{"compound": "Rb2Pu3IrO12", "space_group": "C2", "method": "r2SCAN meta-GGA", "convex hull distance ΔE_hull [meV per atom]": 116, "cohesive energy [eV per atom]": 5.16, "DOS(EF) [per eV per atom]": 0.16, "γ_bare [mJ/(mol K²)]": 6.8, "density [g/cm³]": 6.82, "ΔHf (incl. SOC) [eV per atom]": -2.337}
{"compound": "rhombohedral Fe3Sn2", "space_group": "#166", "system": "P = 6 GPa", "method": "PBEsol+DMFT", "electronic specific heat coefficient [mJ/(mol K²)]": 102.80}
{"compound": "monoclinic SmPO4", "method": "r2SCAN meta-GGA", "Cv(50 K) [J/(mol K)]": 16.2, "Cv(100 K) [J/(mol K)]": 43.8, "Cv(200 K) [J/(mol K)]": 78.6, "Cv(298 K) [J/(mol K)]": 99.6, "Cv(600 K) [J/(mol K)]": 130.2, "Cv(1000 K) [J/(mol K)]": 141.6}
{"compound": "tetragonal CaYPd6", "space_group": "#123", "method": "r2SCAN meta-GGA", "convex hull distance ΔE_hull [meV per atom]": 27, "cohesive energy [eV per atom]": 4.55, "DOS(EF) [per eV per atom]": 0.65, "γ_bare [mJ/(mol K²)]": 12.32, "density [g/cm³]": 9.28}
{"compound": "hexagonal Sc3Zr3FeTe2", "space_group": "#189", "method": "r2SCAN meta-GGA", "convex hull distance ΔE_hull [meV per atom]": 95, "cohesive energy [eV per atom]": 4.81, "DOS(EF) [per eV per atom]": 0.72, "γ_bare [mJ/(mol K²)]": 15.21, "density [g/cm³]": 6.24, "ΔHf (incl. SOC) [eV per atom]": -0.543}
{"compound": "rhombohedral Lu6IrO12", "space_group": "#148", "method": "r2SCAN meta-GGA", "volume V at T = 300 K [Å^3/atom]": 12.86, "mass density at 300 K [g/cm³]": 9.75, "bulk modulus K0 in the static approximation [GPa]": 165, "inverse compressibility at 0 K [GPa]": 161, "inverse compressibility at 300 K [GPa]": 158, "isobaric heat capacity at 300 K [J/(mol K)]": 380}
{"compound": "hexagonal YAu2Al", "space_group": "#194", "method": "r2SCAN meta-GGA", "convex hull distance ΔE_hull [meV per atom]": 16, "cohesive energy [eV per atom]": 4.46, "DOS(EF) [per eV per atom]": 0.47, "γ_bare [mJ/(mol K²)]": 4.40, "density [g/cm³]": 10.55, "ΔHf (incl. SOC) [eV per atom]": -0.852}
{"compound": "tetragonal CdNi2Si2", "space_group": "#139", "method": "PBEsol+DMFT", "electronic specific heat coefficient [mJ/(mol K²)]": 5.950}